First-principles data

At the r2SCAN meta-GGA level, TiW (Cmmm) shows an energy above hull of 44 meV/atom, a cohesive energy of 6.34 eV/atom, a states at Fermi level of 1.05 per eV per atom, an unenhanced Sommerfeld coefficient of 4.96 mJ/(mol K²), a density of 11.99 g/cm³ and a formation energy with spin-orbit coupling of 0.001 eV/atom.
According to r2SCAN+rVV10, BaSrAs₂ (P6̄2m) has an isochoric heat capacity (50 K) of 46.8 J/(mol K), an isochoric heat capacity (100 K) of 78.8 J/(mol K), an isochoric heat capacity (200 K) of 93.6 J/(mol K), an isochoric heat capacity (298 K) of 96.8 J/(mol K), an isochoric heat capacity (600 K) of 99.2 J/(mol K) and an isochoric heat capacity (1000 K) of 99.6 J/(mol K).
According to r2SCAN meta-GGA, Ni₂TaSn (P6₃/mmc) has an energy above hull of 56 meV/atom, a cohesive energy of 5.35 eV/atom, a states at Fermi level of 0.60 per eV per atom, an unenhanced Sommerfeld coefficient of 5.60 mJ/(mol K²), a density of 11.75 g/cm³ and a formation energy with spin-orbit coupling of -0.214 eV/atom.
According to r2SCAN meta-GGA, Ce₂YNi₂Si₂ (R3̄m) has an energy above hull of 29 meV/atom, a cohesive energy of 5.08 eV/atom, a states at Fermi level of 0.72 per eV per atom, an unenhanced Sommerfeld coefficient of 11.90 mJ/(mol K²) and a density of 6.90 g/cm³.
At the r2SCAN+rVV10 level, CaLa₄As₅ (Immm) shows an energy above hull of 66 meV/atom, a cohesive energy of 5.10 eV/atom, a states at Fermi level of 0.60 per eV per atom, an unenhanced Sommerfeld coefficient of 14.2 mJ/(mol K²) and a density of 5.55 g/cm³.
According to PBEsol+DMFT, PdPt2NiGe2 (P3m1) (-1.5% uniaxial strain along [1-100]) has an electronic heat capacity coefficient γ of 5.442 mJ/(mol K²).
At the r2SCAN meta-GGA level, ceria (CeO₂) shows a vibrational entropy (50 K) of 3.3 J/(mol K), a vibrational entropy (100 K) of 15.3 J/(mol K), a vibrational entropy (200 K) of 42.3 J/(mol K), a vibrational entropy (298 K) of 65.1 J/(mol K), a vibrational entropy (600 K) of 112.2 J/(mol K) and a vibrational entropy (1000 K) of 149.1 J/(mol K). As measured, it has a standard entropy of 62.3 J/(mol K).
According to r2SCAN+rVV10, RbLaS₂ (R3̄m) has an isochoric heat capacity (50 K) of 36.4 J/(mol K), an isochoric heat capacity (100 K) of 68.8 J/(mol K), an isochoric heat capacity (200 K) of 89.6 J/(mol K), an isochoric heat capacity (298 K) of 94.8 J/(mol K), an isochoric heat capacity (600 K) of 98.4 J/(mol K) and an isochoric heat capacity (1000 K) of 99.2 J/(mol K).
According to r2SCAN meta-GGA, LaRh₂Ga₅ (Immm) has an energy above hull of 44 meV/atom, a cohesive energy of 4.33 eV/atom, a states at Fermi level of 0.39 per eV per atom, an unenhanced Sommerfeld coefficient of 7.36 mJ/(mol K²) and a density of 7.91 g/cm³.
At the r2SCAN meta-GGA level, Ag₃SbS₄ (I4̄2m) shows an isochoric heat capacity (50 K) of 82.4 J/(mol K), an isochoric heat capacity (100 K) of 130.4 J/(mol K), an isochoric heat capacity (200 K) of 173.6 J/(mol K), an isochoric heat capacity (298 K) of 186.4 J/(mol K), an isochoric heat capacity (600 K) of 196.0 J/(mol K) and an isochoric heat capacity (1000 K) of 198.4 J/(mol K).
At the r2SCAN meta-GGA level, NiGaSn (F4̄3m) shows a lowest optical phonon at the zone centre (negative if imaginary) of 148.7 cm⁻¹, a mean linear thermal expansion coefficient at 300 K of 14.07 10⁻⁶/K, a mean Grüneisen parameter at 300 K of 1.946, a heat capacity at constant pressure at 300 K of 73.83 J/(mol K) and an entropy at 298.15 K of 106.86 J/(mol K).
At the DFT (PBEsol) level, MnCo (P6̄m2) shows an entropy at 298.15 K of 48.58 J/(mol K).
At the r2SCAN meta-GGA level, BaMg2V2O8 (R-3) shows a vibrational entropy (50 K) of 17 J/(mol K), a vibrational entropy (100 K) of 61 J/(mol K), a vibrational entropy (200 K) of 161 J/(mol K), a vibrational entropy (298 K) of 246 J/(mol K), a vibrational entropy (600 K) of 434 J/(mol K) and a vibrational entropy (1000 K) of 590 J/(mol K).
At the r2SCAN meta-GGA level, YSc2Fe (P4/mmm) shows an energy above hull of 152 meV/atom, a cohesive energy of 4.12 eV/atom, a states at Fermi level of 1.23 per eV per atom, an unenhanced Sommerfeld coefficient of 11.64 mJ/(mol K²) and a density of 4.29 g/cm³.
At the PBEsol+DMFT level, Hf3RuZn2 (P4/mmm) shows an electronic heat capacity coefficient γ of 4.458 mJ/(mol K²).
At the r2SCAN meta-GGA level, NaLuSiO4 (Pnma) shows an isochoric heat capacity (50 K) of 18.2 J/(mol K), an isochoric heat capacity (100 K) of 53.2 J/(mol K), an isochoric heat capacity (200 K) of 100.1 J/(mol K), an isochoric heat capacity (298 K) of 125.3 J/(mol K), an isochoric heat capacity (600 K) of 157.5 J/(mol K) and an isochoric heat capacity (1000 K) of 168.0 J/(mol K).